Calculated properties

Formula & Symmetry & Functional & Result \\
\hline
cubic LiCdBi & F-43m & r2SCAN & D_calc 6.90 g/cm^3; decomposition energy ΔE_d (compound minus competing phases) 48 meV per atom; crystal binding energy relative to isolated atoms 1.94 eV per atom; total DOS at the Fermi energy 0.02 per eV per atom \\
tetragonal LaRe4Al8 & I4/mmm & r2SCAN & D_calc 8.47 g/cm^3; decomposition energy ΔE_d (compound minus competing phases) 28 meV per atom; crystal binding energy relative to isolated atoms 5.21 eV per atom; total DOS at the Fermi energy 0.34 per eV per atom \\
monoclinic Cs2TlBiI6 & C2/m & r2SCAN+rVV10 & D_calc 5.03 g/cm^3; decomposition energy ΔE_d (compound minus competing phases) 26 meV per atom; crystal binding energy relative to isolated atoms 2.59 eV per atom \\
monoclinic NaFe2F6 & C2 & r2SCAN+U & D_calc 3.81 g/cm^3 \\
tetragonal La2MgSb4 & P-4m2 & r2SCAN & D_calc 6.04 g/cm^3; decomposition energy ΔE_d (compound minus competing phases) 27 meV per atom; crystal binding energy relative to isolated atoms 3.81 eV per atom; total DOS at the Fermi energy 0.21 per eV per atom \\
Nb6Ni16Ge7 & Fm-3m & r2SCAN & D_calc 9.09 g/cm^3; decomposition energy ΔE_d (compound minus competing phases) 3 meV per atom; crystal binding energy relative to isolated atoms 5.22 eV per atom; total DOS at the Fermi energy 0.64 per eV per atom \\
triclinic MnVO3(PO4) & P1 & r2SCAN+U & D_calc 3.61 g/cm^3; decomposition energy ΔE_d (compound minus competing phases) 52 meV per atom \\
trigonal MnPdTe2 & P-3m1 & r2SCAN & D_calc 7.65 g/cm^3; crystal binding energy relative to isolated atoms 3.35 eV per atom; total DOS at the Fermi energy 0.52 per eV per atom \\
rhombohedral Fe2RhSi & R-3m & r2SCAN & D_calc 8.39 g/cm^3; decomposition energy ΔE_d (compound minus competing phases) 26 meV per atom; crystal binding energy relative to isolated atoms 5.30 eV per atom; total DOS at the Fermi energy 0.44 per eV per atom \\
monoclinic MnCrO2 & C2/c & r2SCAN & D_calc 5.46 g/cm^3; decomposition energy ΔE_d (compound minus competing phases) 292 meV per atom; crystal binding energy relative to isolated atoms 4.86 eV per atom \\
orthorhombic Rb2PH2 & Imm2 & r2SCAN & D_calc 2.44 g/cm^3; crystal binding energy relative to isolated atoms 2.24 eV per atom \\
ScPtIn & Pnma & PBE & D_calc 9.76 g/cm^3; decomposition energy ΔE_d (compound minus competing phases) 37 meV per atom; crystal binding energy relative to isolated atoms 4.86 eV per atom; total DOS at the Fermi energy 0.55 per eV per atom \\